Compound	Symmetry	Case	Method	Remark	Result
SbNH3Cl5	P1	-	optB86b-vdW	-	theoretical smallest direct gap 3.13 eV
rubidium zirconium oxide (Rb2Zr2O5)	C2/m	-	r2SCAN	-	ρ_calc 4.13 g/cm3; decomposition energy (negative if stable) 65 meV/atom; cohesive energy E_c 5.99 eV per atom
tantalum tungsten rhodium silicide (Ta3W2Rh3Si4)	Pm	-	the learned potential PET-MAD, at its own relaxed structure and not DFT's	-	MLIP-relaxed volume 14.64 Å3/atom; ML-potential energy of formation for structures optimised with the same potential -0.631 eV per atom; formation energy with respect to competing phases, with relaxations and energies from the same ML interatomic potential 70 meV/atom
Ba3SrTi2Re2O12	I-42d	transition: Néel	r2SCAN fit to orders, Monte Carlo	-	Néel temperature from energy mapping 228 K
Cs3TaSnAs4	Cmc21	-	r2SCAN	-	net spin moment 0.00 Bohr magnetons per atom
MnZnS2	Cm	Al substituting for Zn, 1 in 8	PBE0	doubtful: the k-mesh, or the interpolation on it, may be too coarse	theoretical largest E_g near the Fermi energy 2.838 eV; net magnetic moment of the simulation cell (spin only) 0.000 Bohr magnetons
dicalcium germanide (Ca2Ge)	Fm-3m	-	PBEsol	-	Hill shear modulus 24.80 GPa; E_VRH 60.94 GPa; C11 83.39 GPa; C12 14.44 GPa; C44 19.84 GPa; highest Γ-point phonon frequency of the simulation cell 237.7 cm⁻¹
Cd2SSe	P-4m2	-2.4% isotropic strain within the (001) plane	RPBE	-	theoretical energy band gap 0.94 eV